Calculated properties

Q: What does DFT-r2SCAN give for RuNi$_4$Mo (space group Cmcm)?
A: The on-site magnetic moment m_Mo is -0.03 Bohr magnetons and the on-site magnetic moment m_Ru is 0.09 Bohr magnetons.

Q: What does DFT-r2SCAN give for Co5NiPt4 (space group Pmmm)?
A: The on-site magnetic moment m_Ni is 0.86 Bohr magnetons.

Task: estimate the r2SCAN+rVV10 result for PuNaRbBr$_6$ (space group P$\bar{3}$1c).
Answer: on-site magnetic moment m_Pu 4.01 Bohr magnetons and on-site magnetic moment m_Br -0.03 Bohr magnetons

Q: What does DFT-r2SCAN give for FeCo2 (space group C2/m)?
A: The on-site magnetic moment m_Fe is 2.97 Bohr magnetons.

Task: estimate the DFT-r2SCAN result for NiCo$_2$ (space group P$\bar{3}$m1).
Answer: on-site magnetic moment m_Co 1.92 Bohr magnetons and on-site magnetic moment m_Ni 0.77 Bohr magnetons

Q: What does r2SCAN+U give for MnZr4(PO4)6 (space group R-3)?
A: The on-site magnetic moment m_Mn is 4.41 Bohr magnetons.

Q: What does r2SCAN+U give for Fe$_2$Bi$_2$O$_7$ (space group Fd$\bar{3}$m)?
A: The on-site magnetic moment m_Fe is 3.61 Bohr magnetons.

Task: estimate the DFT-r2SCAN result for AuEuAs (space group P6$_3$/mmc).
Answer: on-site magnetic moment m_Eu 6.87 Bohr magnetons and on-site magnetic moment m_As -0.04 Bohr magnetons